DFT results

| crystal | space group | method | m*/m_DFT from DMFT | γ_DMFT per f.u. [mJ/(mol K²)] | maximum root-mean-square z component of the instantaneous local moment in DMFT [Bohr magnetons] | largest screened local moment along one axis from paramagnetic DMFT [Bohr magnetons] | DMFT gap in the paramagnetic phase [eV] |
|---|---|---|---|---|---|---|---|
| tetragonal K₃Na₂Sr₃Nb₄Mo₄O₂₄ | P4/mmm | PBEsol+DMFT at 600 K, paramagnetic | 1.40 | 35.7 | 1.80 | 0.60 | 0.0 |